{"compound": "ZrSnSi₂O₈", "space_group": "I4̄, #82", "system": "biaxially strained by -1.5% in the (001) plane", "method": "DFT (r2SCAN)", "remark": "doubtful", "hole conductivity effective mass (directional harmonic mean) [m₀]": 1.723}
{"compound": "Ti₅TaC₆", "space_group": "C2/m, #12", "method": "DFT (r2SCAN)", "remark": "without LO-TO splitting", "highest Γ-point phonon frequency [cm-1]": 765}
{"compound": "cubic KMgF₃(110) on top of cubic SiGe(110)", "method": "r2SCAN+rVV10", "work of separation per unit area [J m-2]": 0.93, "shortest distance across the interface [Å]": 1.82, "interfacial dipole [eV]": -1.94}
{"compound": "La2TiNbN5", "space_group": "Cmc21", "method": "DFT (r2SCAN)", "bulk modulus (K) [GPa]": 98.5}
{"compound": "TiV15O24", "space_group": "P1", "method": "r2SCAN+U", "C24 [GPa]": 9.3, "C25 [GPa]": -5.5, "C26 [GPa]": 8.0, "C34 [GPa]": 4.3, "C35 [GPa]": 7.9, "C36 [GPa]": 4.1}
{"compound": "ZrTi₂Pd₄As₄", "space_group": "Pm, #6", "method": "DFT (r2SCAN)", "modulus of rigidity (G) [GPa]": 51.4, "Young's modulus [GPa]": 137, "Poisson coefficient": 0.33, "calculated density [g cm⁻³]": 7.96, "bulk modulus (K) [GPa]": 133, "universal anisotropy": 0.32}
{"compound": "Ta₂Pd₃Se₈", "space_group": "Pbam, #55", "system": "N_Se center, 4g site at (0.03, 0.84, 0)", "method": "r2SCAN with HSE06 band edges", "(+1/-1) transition level above the valence band [eV]": 0.41, "(+1/-1) transition level below the conduction band [eV]": 0.83}
{"compound": "ordered GaP₀.₂₅As₀.₂₅Sb₀.₅", "space_group": "R3m, #160", "method": "SevenNet-l3i5 (machine-learned potential)", "softest optical mode frequency at q = 0 (negative if unstable) [cm-1]": 40.20}
{"compound": "Sr2Pd3CuAl4", "space_group": "P-4m2", "method": "DFT (r2SCAN)", "ρλ product along the least favorable axis [×10⁻¹⁶ Ω m²]": 23.0}
{"compound": "C₈H₁₆CuN₂O₅", "space_group": "Pmmn, #59", "method": "r2SCAN+rVV10", "principal EFG component Vzz at the N site [×10²¹ V/m²]": -6.34, "(Vxx − Vyy)/Vzz at the N site": 0.10, "magnitude of the N quadrupole coupling constant [MHz]": 3.14, "highest ν_NQR(N) [MHz]": 2.43, "principal EFG component Vzz at the Cu site [×10²¹ V/m²]": -12.5, "(Vxx − Vyy)/Vzz at the Cu site": 0.95}
{"compound": "Cu₃AsSeS₃", "space_group": "Cm, #8", "method": "r2SCAN+SOC", "remark": "The undoped crystal's own electrons and holes change the coefficient by 10 μV/K or more up to 10²⁰ per cm³ at 300 K, up to 10²¹ at 600 K and up to 10²¹ at 900 K, and the second set's often at heavier doping and lower temperature too. Those values hang on the overlap, and on giving electrons and holes the same relaxation time. r2SCAN can close a real gap. HSE06 gives these bands a gap of 0.39 eV", "intrinsic Seebeck coefficient at 300 K with DOS scattering [uV/K]": -31, "intrinsic Seebeck coefficient at 600 K with DOS scattering [uV/K]": -22, "intrinsic Seebeck coefficient at 900 K with DOS scattering [uV/K]": -11}
{"compound": "BaFeP", "space_group": "P4/nmm, #129", "method": "r2SCAN+rVV10", "principal EFG component Vzz at the Ba site [×10²¹ V/m²]": -10.4, "(Vxx − Vyy)/Vzz at the Ba site": 0.08, "magnitude of the Ba quadrupole coupling constant [MHz]": 59.6, "highest ν_NQR(Ba) [MHz]": 29.8, "principal EFG component Vzz at the Fe site [×10²¹ V/m²]": 0.08, "(Vxx − Vyy)/Vzz at the Fe site": 0.75}
{"compound": "LiCrSi₂O₆", "space_group": "C2/c, #15", "method": "r2SCAN+U", "mean Bader atomic volume of lithium [Å^3]": 3.4, "mean Bader atomic volume of chromium [Å^3]": 7.7, "mean Bader atomic volume of silicon [Å^3]": 2.7, "mean Bader atomic volume of oxygen [Å^3]": 14.3}
{"compound": "K₂CuP", "space_group": "Cmcm, #63", "method": "r2SCAN+rVV10", "net magnetization [Bohr magnetons per atom]": 0.0}
{"compound": "ordered CuIn₀.₅Ga₀.₅Te₂", "space_group": "I4̄, #82", "method": "DFT (PBEsol)", "remark": "doubtful", "orientationally averaged electronic relative permittivity εr,∞": 10.91, "long-wavelength index of refraction (isotropic average)": 3.304}
{"compound": "CaGaAl2", "space_group": "Pnma", "method": "DFT (r2SCAN)", "ρλ product along the least favorable axis [×10⁻¹⁶ Ω m²]": 74.2}
{"compound": "ScTi2InN", "space_group": "P4/mmm", "method": "DFT (PBEsol)", "remark": "without LO-TO splitting", "highest Γ-point phonon frequency [cm-1]": 577}
{"compound": "Rb₇Cu₃O₈", "space_group": "P1, #1", "method": "r2SCAN shifted to the HSE06 gap", "calculated absorption onset energy minus bandgap [eV]": 0.05, "direct absorption onset at α = 10 μm⁻¹ [eV]": 2.71, "α_direct at λ = 589 nm [per μm]": 0.00, "ideal PCE at 0.5 μm absorber thickness (direct transitions only) [%]": 9.0}
{"compound": "TlPrMo₂O₈", "space_group": "P4/nnc, #126", "method": "DFT (r2SCAN)", "remark": "4f levels left out", "energy above the convex hull [meV atom⁻¹]": 0.0, "calculated density [g cm⁻³]": 5.76, "energy of formation including the spin-orbit interaction [eV/atom]": -2.405}
{"compound": "RbNdO₂", "space_group": "R3̄m, #166", "method": "DFT (r2SCAN)", "max. phonon frequency [cm-1]": 488, "maximum ωLO(Γ) [cm-1]": 483, "centroid of the phonon DOS [cm-1]": 220, "TD derived from the average phonon frequency [K]": 422, "largest phonon band gap [cm-1]": 10, "zero-point energy [meV atom⁻¹]": 40.9}
{"compound": "SnRuSe", "space_group": "P21/c", "method": "DFT (r2SCAN)", "C11 [GPa]": 184, "C12 [GPa]": 88.8, "C13 [GPa]": 64.4, "C22 [GPa]": 205, "C23 [GPa]": 77.4, "C33 [GPa]": 164}
{"compound": "Mg₂VI₆", "space_group": "C2/m, #12", "system": "isolated sheet, 2-layer stack", "method": "rVV10", "cleaving energy [J m-2]": 0.3}
{"compound": "Na₂C₆O₄Br₂·4H₂O", "space_group": "P1̄, #2", "system": "electrons in the conduction band", "method": "HSE06+SOC", "remark": "The electrons are so heavy that they may hop rather than move in bands, which the calculation assumes", "Seebeck coefficient S at T = 900 K and doping concentration 1e+18 cm⁻³ [uV/K]": -744, "Seebeck coefficient S at T = 900 K and doping concentration 1e+19 cm⁻³ [uV/K]": -545, "Seebeck coefficient S at T = 900 K and doping concentration 1e+20 cm⁻³ [uV/K]": -346, "Seebeck coefficient S at T = 900 K and doping concentration 1e+21 cm⁻³ [uV/K]": -137}
{"compound": "Hf3Si", "space_group": "P42/n", "method": "DFT (r2SCAN)", "heat of formation [eV/atom]": -0.6}
{"compound": "thulium oxyiodide", "space_group": "P4/nmm, #129", "system": "Eu_Tm center", "method": "r2SCAN+rVV10 with HSE06 band edges", "free-to-bound emission linewidth at 300 K (electron capture in charge state 0) [eV]": 0.41}
{"compound": "henmilite (Ca2Cu[B(OH)4]2(OH)4)", "space_group": "P-1", "method": "DFT (r2SCAN)", "C45 [GPa]": 2.8, "C46 [GPa]": -2.8, "C56 [GPa]": 2.5}
{"compound": "amorphous Sb₃₅Ge₁₅Se₅₀", "method": "r2SCAN+rVV10", "remark": "a learned potential made the glass; this method failed its lab check; its conductivities tend to be low", "kAF (T = 100 K) [W/mK]": 0.147, "kAF (T = 150 K) [W/mK]": 0.155, "kAF (T = 200 K) [W/mK]": 0.159, "kAF (T = 250 K) [W/mK]": 0.160, "kAF (T = 400 K) [W/mK]": 0.162, "kAF (T = 500 K) [W/mK]": 0.163}
{"compound": "Mg4Se3S", "space_group": "Pmn21", "system": "electrons", "method": "r2SCAN+SOC", "maximum power factor per unit relaxation time (PF/τ) at 300 K [×10¹⁰ W/(m K² s)]": 2.0, "maximum power factor per unit relaxation time (PF/τ) at 600 K [×10¹⁰ W/(m K² s)]": 5.4, "maximum power factor per unit relaxation time (PF/τ) at 900 K [×10¹⁰ W/(m K² s)]": 9.8}
{"compound": "MoCr4Ga", "space_group": "F-43m", "method": "DFT (r2SCAN)", "modulus of rigidity (G) [GPa]": 103, "Young's modulus [GPa]": 270, "Poisson coefficient": 0.31, "calculated density [g cm⁻³]": 8.19, "bulk modulus (K) [GPa]": 240, "universal anisotropy": 0.06}
{"compound": "ScHf₃Zr₆", "space_group": "C2/m, #12", "method": "DFT (r2SCAN)", "distance between nearest hafnium atoms [Å]": 2.88, "nearest-neighbour Hf–Zr distance [Å]": 2.92, "distance between nearest zirconium atoms [Å]": 2.93, "nearest-neighbour Sc–Zr distance [Å]": 3.04}
{"compound": "MgZnTe2", "space_group": "P-4m2", "system": "(112) surface", "method": "r2SCAN+rVV10", "specific surface energy [J m-2]": 0.4}
{"compound": "LuCr₂Mo₅O₁₂", "space_group": "R3, #146", "method": "the RPA on the spins' coupling (on r2SCAN+U's orbitals)", "RPA energy difference ΔE = E(AFM) − E(FM) [meV per magnetic atom]": -283}